[r²SCAN] Ga₂Cu₄Hf₃ (C2/m): free-carrier plasma energy without interband screening = 3.53 eV, minimum unscreened plasma energy over polarizations = 3.06 eV, ħω of the lowest plasmon = 14.14 eV, Q_LSP (−ε′/ε″) at 633 nm = 0.15, total solar absorptance of an opaque surface = 44 %, VLT (10 nm film) = 33 %
[r²SCAN] Zr₅C₃As₂ (R-3m): free-carrier plasma energy without interband screening = 3.98 eV, minimum unscreened plasma energy over polarizations = 1.88 eV, ħω of the lowest plasmon = 19.49 eV, total solar absorptance of an opaque surface = 52 %, VLT (10 nm film) = 25 %, width of the energy range where the principal components of Re ε differ in sign = 0.37 eV
[r2SCAN+rVV10] La5HgTe4 (I4/m): free-carrier plasma energy without interband screening = 2.11 eV, minimum unscreened plasma energy over polarizations = 2.02 eV, ħω of the lowest plasmon = 10.76 eV, Q_LSP (−ε′/ε″) at 633 nm = 0.20, total solar absorptance of an opaque surface = 56 %, VLT (10 nm film) = 65 %
[r²SCAN] Sc₃P₂S (Immm): free-carrier plasma energy without interband screening = 4.45 eV, minimum unscreened plasma energy over polarizations = 4.33 eV, ħω of the lowest plasmon = 1.24 eV, transparency window width above the plasmon energy = 0.00 eV, total solar absorptance of an opaque surface = 59 %, VLT (10 nm film) = 46 %
[r²SCAN] Zn₂Au₂ZrMg (P-3m1): free-carrier plasma energy without interband screening = 5.32 eV, minimum unscreened plasma energy over polarizations = 5.23 eV, ħω of the lowest plasmon = 12.04 eV, total solar absorptance of an opaque surface = 40 %, VLT (10 nm film) = 29 %, width of the energy range where the principal components of Re ε differ in sign = 0.00 eV
[r²SCAN] Hf₃CAs (Cmcm): free-carrier plasma energy without interband screening = 3.35 eV, minimum unscreened plasma energy over polarizations = 2.79 eV, ħω of the lowest plasmon = 19.93 eV, total solar absorptance of an opaque surface = 48 %, VLT (10 nm film) = 27 %, width of the energy range where the principal components of Re ε differ in sign = 0.00 eV
[r²SCAN] PtIrMg₄La₂ (Amm2): free-carrier plasma energy without interband screening = 3.06 eV, minimum unscreened plasma energy over polarizations = 2.16 eV, ħω of the lowest plasmon = 11.79 eV, Q_LSP (−ε′/ε″) at 633 nm = 0.04, total solar absorptance of an opaque surface = 42 %, VLT (10 nm film) = 26 %
[r²SCAN] NbTaB₄ (Immm): free-carrier plasma energy without interband screening = 8.41 eV, minimum unscreened plasma energy over polarizations = 8.04 eV, ħω of the lowest plasmon = 23.63 eV, Q_LSP (−ε′/ε″) at 633 nm = 0.77, total solar absorptance of an opaque surface = 23 %, VLT (10 nm film) = 22 %
[r²SCAN] SnAu₅Ge (P4/mmm): free-carrier plasma energy without interband screening = 6.22 eV, minimum unscreened plasma energy over polarizations = 5.22 eV, ħω of the lowest plasmon = 11.36 eV, Q_LSP (−ε′/ε″) at 633 nm = 0.58, total solar absorptance of an opaque surface = 30 %, VLT (10 nm film) = 20 %
[r²SCAN] Zn₇Cu₅Y (Imm2): free-carrier plasma energy without interband screening = 4.85 eV, minimum unscreened plasma energy over polarizations = 4.72 eV, ħω of the lowest plasmon = 12.93 eV, Q_LSP (−ε′/ε″) at 633 nm = 1.1, total solar absorptance of an opaque surface = 25 %, VLT (10 nm film) = 31 %
[r²SCAN] GaInIr (Pnma): free-carrier plasma energy without interband screening = 4.99 eV, minimum unscreened plasma energy over polarizations = 4.23 eV, ħω of the lowest plasmon = 15.25 eV, total solar absorptance of an opaque surface = 45 %, VLT (10 nm film) = 28 %, width of the energy range where the principal components of Re ε differ in sign = 0.00 eV
[r²SCAN] In₃Pd₂Mg₈ (Cmmm): free-carrier plasma energy without interband screening = 5.26 eV, minimum unscreened plasma energy over polarizations = 3.92 eV, ħω of the lowest plasmon = 10.65 eV, Q_LSP (−ε′/ε″) at 633 nm = 0.92, total solar absorptance of an opaque surface = 24 %, VLT (10 nm film) = 23 %
[r²SCAN] C14 Cr₂Ti (P6₃/mmc): free-carrier plasma energy without interband screening = 3.66 eV, minimum unscreened plasma energy over polarizations = 3.46 eV, ħω of the lowest plasmon = 10.12 eV, Q_LSP (−ε′/ε″) at 633 nm = 0.00, total solar absorptance of an opaque surface = 36 %, VLT (10 nm film) = 13 %
[r²SCAN] Y7Rh2S2 (Imm2): free-carrier plasma energy without interband screening = 1.48 eV, minimum unscreened plasma energy over polarizations = 0.83 eV, ħω of the lowest plasmon = 14.57 eV, Q_LSP (−ε′/ε″) at 633 nm = 0.05, total solar absorptance of an opaque surface = 50 %, VLT (10 nm film) = 42 %
[r²SCAN] GaIn₂MgBa (I-4m2): free-carrier plasma energy without interband screening = 3.90 eV, minimum unscreened plasma energy over polarizations = 2.72 eV, ħω of the lowest plasmon = 10.82 eV, Q_LSP (−ε′/ε″) at 633 nm = 0.10, total solar absorptance of an opaque surface = 41 %, VLT (10 nm film) = 20 %
[r²SCAN] RhFe₄ (C2/m): free-carrier plasma energy without interband screening = 5.76 eV, minimum unscreened plasma energy over polarizations = 5.67 eV, ħω of the lowest plasmon = 8.85 eV, Q_LSP (−ε′/ε″) at 633 nm = 0.22, total solar absorptance of an opaque surface = 36 %, VLT (10 nm film) = 23 %